At the HSE level, C13H11NO4 [P-1] shows a calculated band gap of 2.94 eV.
According to r²SCAN, L12 ScPt3 [Pm-3m] has a reflectance (450 nm) of 61 %, a reflectance (550 nm) of 62 %, a reflectance (633 nm) of 53 % and a reflectance (650 nm) of 53 %.
At the r²SCAN level, LaSF [Pnma] shows a distance to the next valence band of 0.00 eV.
At the r2SCAN+SOC level, Ti6NbAl5 [Cmmm] shows a calculated band gap of 0.00 eV.
According to r2SCAN+rVV10, a film of cubic C(111) on rhombohedral NaRhO2(10-14) has a shortest distance across of 1.43 Å.
According to r²SCAN, RbSnPO4 [P2_1/m] has a field gradient Vzz (Rb) of -3.14 ×10²¹ V/m², a field gradient's asymmetry (Rb) of 0.83, a quadrupole coupling size (Rb) of 10.1 MHz, a highest NQR line (Rb) of 5.63 MHz, a field gradient Vzz (Sn) of -26.6 ×10²¹ V/m² and a field gradient's asymmetry (Sn) of 0.03.
According to r²SCAN, K2EuTa5O15 [Pbam] has a nearest neighbours (Ta–O) of 1.90 Å, a nearest neighbours (Eu–O) of 2.53 Å and a nearest neighbours (K–O) of 2.82 Å.
According to optB88-vdW, a neutral Ga_Sn center (4-fold site) in Sr2Cu4GaSn3 [P-4m2] (30-atom cell, from the pure elements) (remark: doubtful: it includes the strain energy of another functional's geometry) has a formation energy of -0.31 eV.
According to r²SCAN, a (100)-oriented surface of SrNiSn3 [I4mm] (no spin) has a work function of 3.81 eV.
According to r²SCAN, CaLa2Co [R-3m] (remark: metallic, and in good metals electrons carry most of the heat) has a bulk over shear modulus of 2.76, a longitudinal sound speed of 2.75 km/s, a transverse sound speed of 1.36 km/s, a mean sound speed of 1.52 km/s, a Debye temperature of 139 K and a minimum lattice thermal conductivity of 0.29 W/(m K).
According to r²SCAN, potassium Kurrol's salt (KPO3) [P21/c] has a shear modulus of 16.0 GPa, a Young's modulus of 40.5 GPa, a Poisson ratio of 0.27, a density of 2.42 g/cm³, a hydrostatic bulk modulus of 28.0 GPa and a universal anisotropy index of 1.3. Experiment gives KPO3 (phase not stated) a density of 2.39 g/cm³.
According to r2SCAN+U, Sr2TbCu2GaO7 [Ima2] has a largest spin moment within a sphere without 4f moments of 0.59 μB, a mean spin splitting in the top 1 eV of filled states of 0.006 eV, a mean spin splitting in the bottom 1 eV of empty states of 0.002 eV and a best other order less best altermagnet of 0.0 meV per magnetic atom.
At the DFT-LDA level, a (110)-oriented surface of Ta2VFe [P4/mmm] (8.7 Å film) (remark: doubtful) shows a work function of 4.79 eV.
At the r2SCAN+rVV10 level, BaTe2 [I4/mcm] shows a highest phonon frequency of 181 cm-1, a mean phonon frequency of 86 cm-1, a Debye temperature of the mean phonon frequency of 165 K, a widest phonon gap of 44 cm-1, a zero point energy of 16.0 meV/atom and an isochoric specific heat at 298 K of 0.187 J/(g K).
At the r2SCAN+rVV10 level, ordered In0.75Al0.25As0.5Sb0.5 [Cmm2] shows a volume of 29.8 Å³ per atom.
At the r²SCAN level, Zn5Ga [P-62m] shows a colour CIELAB (L*) of 89, a colour CIELAB (a*) of 0.00, a colour CIELAB (b*) of -4 and a colour CIELAB (C*) of 4.
According to optB88-vdW, CaRuO4 [I41/a] (+1% biaxial strain in the (001) plane, other dimensions held) (remark: doubtful: the gap is so narrow that the bands may be crossed or inverted) has a calculated smallest direct gap of 0.289 eV.
At the r²SCAN level, Ta5Mo4Co [P4/mmm] shows an electrons per atom (filled shells, Ta 5d) of 3.9, a band centre from the Fermi level (filled shells, Ta 5d) of -2.26 eV, an electrons per atom (filled shells, Mo 4d) of 5.3, a band centre from the Fermi level (filled shells, Mo 4d) of -2.10 eV, an electrons per atom (filled shells, Co 3d) of 7.7 and a band centre from the Fermi level (filled shells, Co 3d) of -2.63 eV.
At the GGA-PBEsol level, a Nb_Ta center (site 4 of 4) in Ta4Cr2C3 [P3m1] (1 in 16) shows a density of states within about 0.4 eV of the Fermi level of 0.436 states/eV per atom.
At the GGA-PBEsol level, PdPtBr6 [R-3] shows a lowest optical phonon at the zone centre (negative if imaginary) of 53.59 cm⁻¹.
According to r2SCAN+rVV10, rock-salt EuTe [Fm-3m] has a states at the Fermi level of 0.20 per eV per atom.
At the r2SCAN+U shifted to the HSE06 gap level, Ba2NpMoO6 [C2/m] shows a calculated onset above band gap of 0.40 eV, an onset of direct absorption at 10 per μm of 2.32 eV, a direct absorption at 589 nm of 2.1 per μm and an efficiency of an ideal solar cell 0.5 μm thick by direct absorption of 18.8 %.
At the AM05 level, LaScS2 [R3m] (remark: doubtful) shows a mean Fermi velocity of 3.699 10⁵ m/s.
At the r2SCAN+rVV10 level, a-Si0.41H0.38N0.21 (density 2.170 g/cm³) (remark: a learned potential made the glass) shows a Young's modulus of 89.662 GPa, a mean bond length of 1.948 Å, a formation energy of -0.313 eV/atom and a pressure of 2.966 GPa.
At the HSE06+D3 level, rhombohedral SbI3 [R-3] shows a calculated band gap of 2.56 eV. Experiment gives SbI3 (R-3) a band gap of 2.3 eV.
According to r²SCAN, Sr4GaTaO8 [Cmmm] (remark: without LO-TO splitting) has a highest zone-center phonon of 851 cm⁻¹.
According to r²SCAN, TaMoW2Co8 [P3m1] has a density of 13.03 g/cm³, a mean distance to the nearest neighbour of 2.437 Å, a lattice constant a of 4.648 Å, a lattice constant c of 7.604 Å and a mean distance from the Mo site to its 16 nearest neighbours of 2.746 Å.
At the r²SCAN level, Sr3Zn [P4/mmm] shows a bulk modulus of 17 GPa.
At the HSE level, Sn6Te3SeS2 [C2/m] shows a calculated band gap with spin-orbit coupling of 0.08 eV.
At the vdW-DF2 level, Hf2TaPtS8 [P3m1] shows a formation energy of -1.28 eV per atom.
According to r²SCAN, YCu4Al8 [I4/mmm] has a mean Bader basin volume (Y) of 15.7 Å³, a mean Bader basin volume (Cu) of 18.5 Å³ and a mean Bader basin volume (Al) of 13.1 Å³.
At the r²SCAN level, ordered Zr0.125Ti0.875N [Fm-3m] shows a mean on site force constant (Zr) of 324 N/m, a mean on site force constant (Ti) of 179 N/m and a mean on site force constant (N) of 229 N/m.